r2SCAN with HSE06 band edges gives V(O) in double perovskite WMgBa2O6 [Fm-3m] (remark: further charges may be stable) an emission width at 300 K (hole capture at charge +1) of 0.62 eV.

r2SCAN with HSE06 band edges predicts that Al(Ca) in dmitryivanovite (Al2CaO4) (Wyckoff position 4e at (0.0, 0.21, 0.13)) has an emission width at 300 K (hole capture at charge 0) of 0.84 eV.

r2SCAN with HSE06 band edges gives Sn(Bi) in Mg4Bi2O9 [P-3c1] (remark: further charges may be stable) an emission width at 300 K (electron capture at charge 0) of 0.54 eV.

r2SCAN with HSE06 band edges predicts that Cl on O's site in Zn2TiO4 [P4322] (site 8d at 0.02 0.26 0.25) (remark: further charges may be stable) has an emission width at 300 K (hole capture at charge 0) of 0.60 eV.

r2SCAN+rVV10 with HSE06 band edges predicts that Mn(Zn) in ZnErCsSe3 [Cmcm] has an emission width at 300 K (hole capture at charge -1) of 0.33 eV.

r2SCAN+rVV10 with HSE06 band edges predicts that Sb(Se) in AsSe2 [C2] (4c site (0.03, 0.28, 0.93)) has an emission width at 300 K (electron capture at charge 0) of 0.33 eV.

r2SCAN with HSE06 band edges gives Zn(Li) in Li2PtI6O18 [P3] (on the 1a site, fractional coordinates 0, 0, 0) an emission width at 300 K (hole capture at charge 0) of 0.64 eV.

r2SCAN+rVV10 with HSE06 band edges predicts that Mg vacancy in Mg2BrCl3 [R-3m] (site 3a at 0 0 0) has an emission width at 300 K (electron capture at charge -1) of 0.71 eV.

r2SCAN with HSE06 band edges gives N(O) in Pd3CaBa2O6 [Fmmm] (Wyckoff site 16m, x = 0, y = 0.12, z = 0.19) an emission width at 300 K (electron capture at charge 0) of 0.44 eV.

r2SCAN with HSE06 band edges predicts that Zr vacancy in reidite (ZrSiO4) [I41/a] has an emission width at 300 K (electron capture at charge -3) of 0.80 eV.

r2SCAN with HSE06 band edges predicts that Cl(S) in ternary skutterudite Ge3Ir2S3 (Wyckoff position 18f (0.03, 0.19, 0.83)) has an emission width at 300 K (hole capture at charge -1) of 0.36 eV.

r2SCAN with HSE06 band edges predicts that F(i) in α-AlCaF5 has an emission width at 300 K (electron capture at charge 0) of 0.98 eV.